r²SCAN run on monoclinic TmO(OH) finished: energy separation between the two highest valence bands = 0.40 eV
r2SCAN+rVV10 run on Br1 Mo1 Se4 in P-1, #2 finished: energy separation between the two highest valence bands = 0.21 eV
r2SCAN+rVV10 run on Pb6WO6(BO3)2 in Cmcm finished: energy separation between the two highest valence bands = 0.40 eV
r²SCAN run on Ag3 Au1 S1 Se1 in I2_13, #199 finished: energy separation between the two highest valence bands = 0.00 eV
r2SCAN+rVV10 run on Al1 Cs1 H8 N4 in P4/n, #85 finished: energy separation between the two highest valence bands = 0.00 eV
r2SCAN+rVV10 run on C4N4Te in P212121 finished: energy separation between the two highest valence bands = 0.00 eV
r²SCAN run on Ca2 Ce1 Hf1 P4 in P2/m, #10 finished: energy separation between the two highest valence bands = 0.00 eV
r2SCAN+rVV10 run on C6H8O4Zn in P2/c, #13 finished: energy separation between the two highest valence bands = 0.00 eV